We ran r2SCAN on Mg2WIr5B2 [P4/mbm, no. 127] and found that its 450 nm reflectance is 48 %, its 550 nm reflectance is 46 %, its 633 nm reflectance is 49 % and its 650 nm reflectance is 49 %.
When Ca6Br5Cl7 [Amm2, no. 38] is calculated with r2SCAN+rVV10, the minimum Ca–Cl interatomic distance is 2.72 Å and the minimum Ca–Br interatomic distance is 2.86 Å.
We ran SevenNet-l3i5 (machine-learned potential) on Ta3C2 [Cmcm, no. 63] and found that its volume per atom is 13 A^3/atom.
When Sc5Bi [Cmmm, no. 65] is calculated with r2SCAN, the Sc 3d projected DOS at the Fermi level (states/eV per Sc atom) is 0.92, the Bi 6s projected DOS at the Fermi level (states/eV per Bi atom) is 0.005 and the Bi 6p projected DOS at the Fermi level (states/eV per Bi atom) is 0.094.
We ran r2SCAN+rVV10 on Pnma SrHfO3(001) on Pnma Sb2Se3(100) and found that its separation work is 0.56 J/m2, its shortest nearest-neighbour distance across the interface is 2.58 Å and its interface dipole is -0.08 eV.
When amorphous Ge22Se63S15 is calculated with r2SCAN with HSE06's shift (remark: a learned potential made the glass; this method failed a lab check: Tauc gap, between like materials), the calculated Tauc optical gap is 1.937 eV.
When Ta2Mn [I4/mmm, no. 139] is calculated with OFR2, the net magnetization is 0.0 μB per atom.
When Ag4Pt2GaSi [P-6m2] (on the lattice of Mg4Pt2GaSi) is calculated with HISS, the electronic DOS in a window of about ±0.2 eV centered on the Fermi energy is 0.353 states/eV per atom.
When Sr4CoMn2O9 [P1, no. 1] is calculated with r2SCAN+U, the vibrational contribution to the free energy at 50 K is 58 meV/atom, the vibrational contribution to the free energy at 100 K is 57 meV/atom, the vibrational contribution to the free energy at 200 K is 46 meV/atom, the vibrational contribution to the free energy at 298 K is 27 meV/atom, the vibrational contribution to the free energy at 600 K is -69 meV/atom and the vibrational contribution to the free energy at 1000 K is -252 meV/atom.
We ran r2SCAN+U+rVV10 on Fe4Ge3F24 [R-3, no. 148] and found that its net magnetization is 0.3 μB per atom.
When Y3Rh8Pt [R-3m, no. 166] is calculated with r2SCAN, the colour parameter L* is 84, the a* is 2, the CIELAB yellow-blue coordinate b* is 3 and the C*ab is 3.
We ran r2SCAN with HSE06 band edges on a Se-for-As substitution in sodium arsenide (Na3As) [P6_3/mmc, no. 194] (at the chemical potential limit most favorable to the defect) (remark: further charges may be stable) and found that its defect formation energy at the valence band maximum (q = +1) is -0.74 eV and its defect formation energy at the valence band maximum (q = 0) is -0.01 eV.
We ran r2SCAN+rVV10 on Cs3DyY2S6 [C2/m, no. 12] and found that its hole eff. mass (a direction) is 0.73 m0, its effective mass of holes in the b direction is 0.73 m0 and its out-of-plane hole effective mass (⊥ ab) is 4.7 m0.
When the LaAgSb2(100) surface [P4/nmm, no. 129] (slab thickness = 8.8 Å) is calculated with PBEsol, the vacuum work function is 3.9 eV.
We ran r2SCAN on a dilute Ta solute in epsilon-Ag3Sn [Pmmn] (remark: it replaces Ag) and found that its dissolution enthalpy under solute-saturated conditions is 1.58 eV and its volume change ΔV is 0.2 Å³ per solute atom.
When Li3TeSe3Cl [R3m] is calculated with r2SCAN+rVV10, the effective mass of electrons in the (001) plane is 0.33 m0 and the effective electron mass in the c direction is 0.94 m0.
We ran r2SCAN on Hf3VIr12 [P4/mmm, no. 123] and found that its distance between nearest iridium atoms is 2.67 Å, its minimum V–Ir interatomic distance is 2.67 Å and its minimum Hf–Ir interatomic distance is 2.76 Å.
We ran r2SCAN+rVV10 on Cs3CdBr5 [I4/mcm, no. 140] and found that its root-mean-square displacement of Cs along one axis at 298 K is 0.182 Å, its root-mean-square displacement of Cd along one axis at 298 K is 0.173 Å and its root-mean-square displacement of Br along one axis at 298 K is 0.198 Å.
We ran r2SCAN+rVV10 on C14H20O5 [P21] and found that its b-axis electron effective mass is 1.6 m0 and its electron effective mass me* at 3° from the (001) normal is 28 m0.
When Ba8SrSb6 [R-3, no. 148] is calculated with r2SCAN+rVV10, the B0 is 29 GPa.
We ran r2SCAN on Sc2Ru2In [Immm, no. 71] and found that its size of the Ru NMR quadrupolar coupling CQ is 24.1 MHz, its frequency of the uppermost Ru NQR line is 7.21 MHz, its electric field gradient Vzz at In is 24.8 ×10²¹ V/m², its electric field gradient asymmetry η at the indium nucleus is 0.60, its size of the In NMR quadrupolar coupling CQ is 463 MHz and its frequency of the uppermost In NQR line is 74.9 MHz.
When YOsH6 [R-3m, no. 166] is calculated with SCAN+rVV10, the volume per atom is 8 A^3/atom.
When FeIr2 [Cmcm] is calculated with r2SCAN, the ρλ along the worst axis is 17.9 ×10⁻¹⁶ Ω m².
When LaPdCd2 [Cmcm, no. 63] is calculated with r2SCAN, the ε″ (interband, 0.5 eV) is 46, the ε″ (interband, 0.75 eV) is 32, the ε″ (interband, 1 eV) is 27, the ε″ (interband, 1.25 eV) is 24, the ε″ (interband, 1.5 eV) is 22 and the ε″ (interband, 2 eV) is 24.
When TlAgRuF6 [C2] is calculated with r2SCAN, the electric field gradient Vzz at Tl is -2.63 ×10²¹ V/m², the electric field gradient asymmetry η at the thallium nucleus is 0.58, the electric field gradient Vzz at Ag is -5.77 ×10²¹ V/m², the electric field gradient asymmetry η at the silver nucleus is 0.92, the electric field gradient Vzz at Ru is 24.0 ×10²¹ V/m² and the electric field gradient asymmetry η at the ruthenium nucleus is 0.14.
We ran HSE06+D3(BJ) on VTiNbS6 [R3, no. 146] and found that its net magnetization is 0.2 μB per atom.
We ran r2SCAN on CaNiP2 [I-4m2, no. 119] and found that its Drude plasma energy ħΩ_p is 5.03 eV, its root mean square (RMS) electron velocity on the Fermi surface is 5.62 ×10⁵ m/s, its ρ0 × λ is 11.2 ×10⁻¹⁶ Ω m², its minimum plasma frequency is 4.52 eV, its Drude plasma energy (maximum over directions) is 5.93 eV and its ρ × λ (best axis) is 8.50 ×10⁻¹⁶ Ω m².
When magnesium orthogermanate (Mg2GeO4) [Pnma, no. 62] (temperature: 300) is calculated with Boltzmann equation in PET-MAD, on a structure that the potential relaxed and DFT didn't, the wave-like tunneling fraction of κL at 300 K from the Boltzmann transport equation with a machine learning potential is 5.71 %, the four-phonon scattering rate normalized to the total rate for heat-carrying phonons at 300 K (BTE with MLP force constants) is 4.1 %, the MFP below which phonons contribute 50% of κ_lat at 300 K (ML potential, BTE) is 35.6 nm, the lattice thermal conductivity κa at 300 K (Boltzmann transport, ML potential) is 4.75 W/(m K), the lattice thermal conductivity κb at 300 K from BTE calculations with an ML potential is 8.87 W/(m K) and the lattice thermal conductivity κL in the c direction at 300 K from the phonon BTE with a machine learning interatomic potential is 10.47 W/(m K).
We ran r2SCAN on LuCrB4 [Pbam, no. 55] and found that its net magnetization is 0.0 μB per atom.
When YSc4S6 [Cmcm, no. 63] is calculated with r2SCAN, the light transmittance τv of a 10 nm layer is 83 %, the width of the photon-energy range with hyperbolic dispersion is 0.42 eV and the mean imaginary dielectric constant ε₂ due to interband transitions at wavelengths of 800 to 2500 nm is 10.
When VCoRhZn [P4mm] is calculated with r2SCAN, the 450 nm reflectance is 59 %, the 550 nm reflectance is 56 %, the 633 nm reflectance is 57 % and the 650 nm reflectance is 57 %.
We ran r2SCAN on Ba3Zn2Al2 [Pbcm, no. 57] and found that its electronic DOS at the Fermi energy is 0.67 per eV per atom.